## ilmenite MgSnO3
MACE-MPA-0 (machine-learned potential) results
cell volume (hexagonal axes): 351.0 Å³
number of formula units Z: 6
volume per atom: 11.70 Å³

## Pt2AgIn2 (P4/mbm, No. 127)
r²SCAN results
cell volume: 185.4 Å³
number of formula units Z: 2
volume per atom: 18.54 Å³

## Fr2RbSb (P63/mmc)
r2SCAN+D3(BJ) results
cell volume: 432.5 Å³
number of atoms in the cell: 8

## AgSnSb2 (Cmmm, No. 65)
HSE results
cell volume (8 atoms): 208.9 Å³

## 3C-Ag
rev-vdW-DF2 results
cell volume (4 atoms): 68.74 Å³

## PbCdTe2 (R3m)
LDA results
cell volume (hexagonal axes, Z = 3): 459.0 Å³

## Mn2Fe5Co (P4mm, No. 99)
MACE-MPA-0 (machine-learned potential) results
cell volume: 92.68 Å³
number of atoms in the cell: 8
volume per atom: 11.58 Å³

## BaAu5 (P6/mmm, No. 191)
GGA-PBEsol results
cell volume: 134.1 Å³
number of formula units Z: 1
volume per atom: 22.35 Å³

## Rb3SeF (Pm-3m)
GGA-PBEsol results
cell volume: 152.0 Å³
number of atoms in the cell: 5
volume per atom: 30.39 Å³

## Ca2Pt7InP3 (I-4m2, No. 119)
r²SCAN results
cell volume (26 atoms): 445.9 Å³

## C40 TaSi2 (P6_422, No. 181)
vdW-DF3-opt2 results
cell volume (Z = 3): 130.9 Å³

## AgPb3 (P6_3/mmc, No. 194)
GGA-PBEsol results
cell volume (8 atoms): 212.7 Å³

## HoMnB4 (Pbam)
GGA-PBE results
cell volume (24 atoms): 227.5 Å³

## Cs2HgF4 (I4/mmm)
r²SCAN results
cell volume (14 atoms): 314.6 Å³

## ThOTe (P4/nmm, No. 129)
optB86b-vdW results
cell volume (6 atoms): 129.4 Å³

## Hg5S2Se2Te (I-4m2)
r²SCAN results
cell volume: 583.9 Å³
number of formula units Z: 2

## CaCu2Si (R-3m, No. 166)
optB88-vdW results
cell volume (hexagonal axes, Z = 3): 217.6 Å³
volume per atom: 18.13 Å³

## CoNiSi4 (C2/m, No. 12)
PET-OMat-S (machine-learned potential) results
cell volume (Z = 2): 155.4 Å³

## MoSn3S8 (R-3m, No. 166)
GGA-PBE results
remark: not the ground state
cell volume (hexagonal axes, 36 atoms): 870.9 Å³

## GeTi3O8 (C2/m, No. 12)
GGA-PBEsol results
cell volume: 242.8 Å³
number of formula units Z: 2

## Co14NiIr (P4/mmm, No. 123)
r²SCAN results
cell volume (Z = 1): 177.9 Å³
volume per atom: 11.12 Å³

## In5As4Sb (I-4)
HSE results
cell volume: 594.1 Å³
number of formula units Z: 2

## MnCuAl2 (P4/mmm)
PET-OMat-S (machine-learned potential) results
remark: doubtful: it relaxed to a cell whose proportions differ from the given one's by over 8%
cell volume (4 atoms): 51.61 Å³
volume per atom: 12.90 Å³

## Sr2CuIn3 (Cm, No. 8)
r²SCAN results
cell volume (12 atoms): 328.7 Å³

## La4Fe3O12 (P-1, No. 2)
r2SCAN+U results
cell volume (Z = 1): 236.7 Å³

## InMoO4 (C2/c, No. 15)
r2SCAN+U results
cell volume: 276.2 Å³
number of atoms in the cell: 24
volume per atom: 11.51 Å³

## Ca2BeMoN4 (I-4, No. 82)
r2SCAN+rVV10 results
cell volume: 205.0 Å³
number of formula units Z: 2
volume per atom: 12.81 Å³

## Ti2PBi (P6_3/mmc, No. 194)
GGA-PBEsol results
cell volume: 146.1 Å³
number of atoms in the cell: 8
volume per atom: 18.26 Å³

## InGaSe2 (P6_3mc, No. 186)
r2SCAN+rVV10 results
cell volume: 216.1 Å³
number of atoms in the cell: 8

## Zn5Cu4 (I4/mmm, No. 139)
r²SCAN results
cell volume: 227.2 Å³
number of formula units Z: 2

## Mg3Pb4Se7 (C2/m, No. 12)
GGA-PBEsol results
cell volume: 702.8 Å³
number of formula units Z: 2

## CuMn(TeO3)2 (P2_1/c, No. 14)
r²SCAN results
cell volume (20 atoms): 252.2 Å³